According to DFT-r2SCAN, AlNbO4 (aluminium niobate) (F-43m) has a formation energy from the elements of -2.98 eV/atom. According to r2SCAN shifted to the HSE06 gap, CuCoHfS4 (Imma) has a calculated blueshift of the absorption onset from the bandgap of 0.09 eV, a direct-transition absorption onset at α = 10 × 10⁴ cm⁻¹ of 1.40 eV, an absorption coefficient at 589 nm from direct transitions of 28 per μm and an ideal solar cell efficiency for a 0.5 μm thick absorber with direct absorption only of 30.5 %. According to DFT-r2SCAN, a neutral Sc vacancy defect (v_Sc) in ScCoPdZn (F-43m) (32-atom cell) has an average outward breathing displacement of the defect's nearest neighbours of -0.137 Å and a largest host-atom relaxation distance of 0.173 Å. According to DFT-r2SCAN, Ca3Au2Zn (P4/mmm) has a Drude plasma frequency of 6.18 eV, an rms electron group velocity at EF of 7.01 ×10⁵ m/s, a ρ0 × λ of 10.1 ×10⁻¹⁶ Ω m², a lowest plasma frequency ωp of 6.14 eV, a plasma frequency along the direction where it is highest of 6.27 eV and an electrical resistivity times electron mean free path (ρ·λ) for transport along the best axis of 10.1 ×10⁻¹⁶ Ω m². At the DFT-PBEsol level, a neutral H vacancy in CsHF (C2/m) (24-atom cell, from the pure elements) shows a ΔEf of 1.96 eV. At the r2SCAN with spin-orbit coupling, self-consistent level, ThFe2 (P63/mmc) shows a MAE per unit volume K in r2SCAN with self-consistent spin-orbit coupling of 10.62 MJ/m³ and a self-consistent r2SCAN magnetic anisotropy energy per magnetic atom of 1.758 meV. At the revTPSS level, spinel germanium(IV) nitride shows a c33 of 374 GPa, a c44 of 218 GPa and a c66 of 218 GPa. According to M06, NaPN2 (I-42d) (on the lattice of CuPN2) has a calculated Eg (direct) of 7.153 eV. At the DFT-r2SCAN level, a neutral Zn vacancy in Zr3Zn3C (Fd-3m) (site 32e at 0.2 0.2 0.2, Zn-rich) shows a ΔEf of 2.22 eV. At the DFT-r2SCAN level, Fe5W3B8 (C2) shows a calculated density of 10.41 g/cm^3, a mean nearest-neighbour distance of 2.026 Å, an a-axis length of 4.281 Å, a b-axis length of 15.96 Å, a lattice parameter c of 4.283 Å and a cell angle beta (conventional cell) of 90.57 deg. According to DFT-HSE06, SrAuCuSi2 (I-4m2) has a c33 of 166.1 GPa, a c44 of 61.84 GPa, a ν_VRH of 0.257, an aggregate compressional wave velocity VP of 4.728 km s⁻¹, a polycrystalline transverse sound velocity of 2.703 km s⁻¹ and a Debye temperature derived from elastic moduli of 337.0 K. At the DFT-PBEsol level, Rb2TeCl4I2 (I4/m) shows a formation energy from the elements of -1.22 eV/atom.